DFT results

formula  space group  case  theory  remark  result  lab value
L12 FePd3  -  -  HSE12  -  density of states within about 0.4 eV of the Fermi level 0.343 states/eV per atom; spin polarisation near the Fermi level -26.61 %; largest spin moment on one atom 3.903 μB  ordered moment = 2.73 μB (Cu3Au type, for Fe, 300 K, neutron diffraction and magnetization)
ordered Mg0.2Hg0.4Cd0.4Se  I-4m2  hole carriers  HSE06 + spin-orbit coupling  -  Seebeck coefficient at 600 K (doping 1e+18 per cm³) 605 μV/K; Seebeck coefficient at 600 K (doping 1e+19 per cm³) 408 μV/K; Seebeck coefficient at 600 K (doping 1e+20 per cm³) 223 μV/K; Seebeck coefficient at 600 K (doping 1e+21 per cm³) 74 μV/K  -
BrCl5In3  Cmmm  -  r²SCAN+rVV10  -  nearest neighbours (In–Cl) 2.45 Å; nearest neighbours (In–Br) 2.74 Å  -
Au4Ga2Zr3  C2/m  -  r2SCAN  -  states at Fermi level with spin-orbit coupling 0.41 per eV per atom  -
Al2La4O9(20-1) slab  P21/c  AlO2-terminated, with La4O5 beneath, from the bulk band edges  HSE06  -  surface electron affinity 0.27 eV  -
ordered AgBSe0.5S1.5  C2  hole carriers  HSE06 + spin-orbit coupling  -  Seebeck coefficient at 600 K (doping 1e+18 per cm³) 674 μV/K; Seebeck coefficient at 600 K (doping 1e+19 per cm³) 478 μV/K; Seebeck coefficient at 600 K (doping 1e+20 per cm³) 296 μV/K; Seebeck coefficient at 600 K (doping 1e+21 per cm³) 155 μV/K  -
MoRu3  P-6m2  -  r2SCAN  -  resistivity at 300 K 18.0 μΩ cm  -
Ba2Sr2BiSbO  I4mm  -  r²SCAN and r²SCAN+rVV10  signs depend on the cell's orientation  Pockels coefficient (r13) 3.55 pm/V; Pockels coefficient (r33) -1.63 pm/V; Pockels coefficient (r51) 0.47 pm/V  -
AgPd7  Fm-3m  neutral palladium monovacancy (V_Pd) (next to 2 Ag and 10 Pd), in the silver-rich limit, using a cell of 32 atoms  mBEEF  doubtful: it includes the strain energy of another functional's geometry  formation energy 1.09 eV  -
NdFeRu  Imma  (013) surface  r²SCAN+rVV10  -  surface energy 1.79 J/m²  -
VO2  C2/m  -  r²SCAN+U  -  site moments (V) 0.80 μB  -
CsPPdS4  I4/mcm  -  r²SCAN+rVV10  -  mean electron effective mass 0.84 electron masses  -
BaCrF6Li  P21/c  -  r²SCAN+U  -  elastic constant (C11) 94.2 GPa; elastic constant (C12) 41.5 GPa; elastic constant (C13) 50.5 GPa; elastic constant (C22) 43.0 GPa; elastic constant (C23) 17.6 GPa; elastic constant (C33) 77.4 GPa  -
bilayer with MgBr2 on top of WTeSe  -  -  r²SCAN+rVV10  -  binding energy 12.2 meV/Å²; spacing 3.57 Å; interface dipole -0.0909 eV  -
Ca8Mn5Ti3O24  P4/mmm  -  r²SCAN+U  -  hole mass (in the ab plane) 1.1 m_e; hole mass (along c) 12 m_e  -
IrSnSr  C2/m  -  r2SCAN  -  mean Bader charge (Sr) 1.39 e; mean Bader charge (Ir) -1.23 e; mean Bader charge (Sn) -0.17 e  -
chromium(III) oxychloride  -  2D slab, uniaxial strain ε_yy = +0.5%, y in-plane and ⊥ shortest lattice vector  LAK  -  net magnetic moment 1.00 μB per atom  -
hexagonal Sc3In  P63/mmc  -  PBEsol  -  resistivity at 300 K 48.0 μΩ cm  -
Al5Li5Sr2  P-6m2  -  r²SCAN+rVV10  -  formation energy -0.20 eV per atom  -
LiSrSi2  Pnma  -  r2SCAN  -  nearest neighbours (Si–Si) 2.34 Å; nearest neighbours (Li–Si) 2.66 Å; nearest neighbours (Sr–Si) 3.23 Å  -
BaMgSn  Pnma  temperature: 300 K  r2SCAN  -  lattice thermal conductivity 2.3 W/(m K); isotopically pure lattice thermal conductivity 2.4 W/(m K); lattice thermal conductivity in 100 nm grains 1.6 W/(m K); lattice thermal diffusivity 1.9 mm²/s; isochoric heat capacity 1.23 MJ/(m³ K); heat capacity weighted anharmonic linewidth percent of frequency 1.3  -
Au6Cu5Sb  P2/m  -  r2SCAN  -  field gradient Vzz (Sb) -6.04 ×10²¹ V/m²; field gradient's asymmetry (Sb) 0.73; quadrupole coupling size (Sb) 79.3 MHz; highest NQR line (Sb) 21.9 MHz  -
Ni4Sn6Y  I-42m  -  r2SCAN  -  colour CIELAB (L*) 79; colour CIELAB (a*) 0.00; colour CIELAB (b*) 2; colour CIELAB (C*) 2  -
GeS8Sc2Zr2  C2/m  -  r2SCAN  -  formation energy -1.69 eV per atom  -